LiY2AuO2Te2 (P-4m2), +0.8% uniaxial strain along [100] by PET-OMat-S (machine-learned potential) => wavenumber of the lowest-lying optical phonon at the Brillouin zone centre (negative if imaginary) 20.16 cm^-1
TiIrGe (P-6m2) by PET-OMat-S (machine-learned potential) => wavenumber of the lowest-lying optical phonon at the Brillouin zone centre (negative if imaginary) 104.0 cm^-1
AgAuN4Te2 (P-1), -0.75% uniaxial strain along [010] by r2SCAN+D3(BJ) => wavenumber of the lowest-lying optical phonon at the Brillouin zone centre (negative if imaginary) 37.04 cm^-1
Ni3Co3Ga2 (Pmmm) by MACE-MPA-0 (machine-learned potential) => wavenumber of the lowest-lying optical phonon at the Brillouin zone centre (negative if imaginary) 114.2 cm^-1
ZrAl3 (Pm-3m), at 12 GPa by PBEsol => wavenumber of the lowest-lying optical phonon at the Brillouin zone centre (negative if imaginary) 247.8 cm^-1
zinc carbodiimide (ZnCN2) (I-42d) by r2SCAN => wavenumber of the lowest-lying optical phonon at the Brillouin zone centre (negative if imaginary) 57.33 cm^-1
Hf3Pt2SSe9 (P3m1), +1% strain along the [1-100] axis, no transverse cell relaxation by rVV10 => wavenumber of the lowest-lying optical phonon at the Brillouin zone centre (negative if imaginary) 12.31 cm^-1
niobium(II) oxide (NbO) (Pm-3m), (110) in-plane biaxial strain of +3% by PBEsol => wavenumber of the lowest-lying optical phonon at the Brillouin zone centre (negative if imaginary) 126.5 cm^-1
stannite Cu2CdSnS4 (I-42m), +3.6% uniaxial strain along [100], other dimensions held by PBEsol => wavenumber of the lowest-lying optical phonon at the Brillouin zone centre (negative if imaginary) 61.40 cm^-1
TaV2W2Mo (Amm2) by PET-OMAD-S (machine-learned potential) => wavenumber of the lowest-lying optical phonon at the Brillouin zone centre (negative if imaginary) 117.7 cm^-1
ordered AuIn0.5Al0.5SSe (P1) by HISS => wavenumber of the lowest-lying optical phonon at the Brillouin zone centre (negative if imaginary) 40.16 cm^-1
BaSr2InO (P4/mmm) by HSE06 => wavenumber of the lowest-lying optical phonon at the Brillouin zone centre (negative if imaginary) 68.56 cm^-1
WTi2VC4 (Pmm2) by PBEsol => wavenumber of the lowest-lying optical phonon at the Brillouin zone centre (negative if imaginary) -68.89 cm^-1
TiTe (I41md), on the lattice of HfTe by rev-vdW-DF2 => wavenumber of the lowest-lying optical phonon at the Brillouin zone centre (negative if imaginary) 96.49 cm^-1
ordered Ta0.5Nb0.5As0.5P0.5 (Pmm2) by PBEsol => wavenumber of the lowest-lying optical phonon at the Brillouin zone centre (negative if imaginary) 72.34 cm^-1
Cu2CdSnSTe3 (Cm), at 1 GPa by MACE-MPA-0 (machine-learned potential) => wavenumber of the lowest-lying optical phonon at the Brillouin zone centre (negative if imaginary) 43.72 cm^-1
iron monoboride (FeB) (Cmcm), [100], [001] shear strain component = +2.25% by r2SCAN => wavenumber of the lowest-lying optical phonon at the Brillouin zone centre (negative if imaginary) 240.5 cm^-1
Rb2TlAsO4 (Imm2) by PBEsol => wavenumber of the lowest-lying optical phonon at the Brillouin zone centre (negative if imaginary) 32.14 cm^-1, orientationally averaged electronic relative permittivity εr,∞ 3.451, orientationally averaged refractive index in the long-wavelength limit 1.858
NbVO5 (Ama2), (001) in-plane biaxial strain of +3.6% by r2SCAN+D3(BJ)-ATM => wavenumber of the lowest-lying optical phonon at the Brillouin zone centre (negative if imaginary) 28.72 cm^-1, orientationally averaged electronic relative permittivity εr,∞ 3.462, orientationally averaged refractive index in the long-wavelength limit 1.861
MgAl3O (Pm-3m) by LDA => wavenumber of the lowest-lying optical phonon at the Brillouin zone centre (negative if imaginary) -286.7 cm^-1
LaAg2Al2 (I4/mmm), at 3 GPa by PBEsol => wavenumber of the lowest-lying optical phonon at the Brillouin zone centre (negative if imaginary) 63.60 cm^-1
ordered Mg0.2Cd0.2Zn0.6Se (Imm2) by MACE-MPA-0 (machine-learned potential) => wavenumber of the lowest-lying optical phonon at the Brillouin zone centre (negative if imaginary) 39.33 cm^-1
Cd6ZnS2Se5 (R3m) by PET-OMAD-S (machine-learned potential) => wavenumber of the lowest-lying optical phonon at the Brillouin zone centre (negative if imaginary) 18.77 cm^-1
SrCaPt2Cd (Imm2) by HSE06 => wavenumber of the lowest-lying optical phonon at the Brillouin zone centre (negative if imaginary) 76.94 cm^-1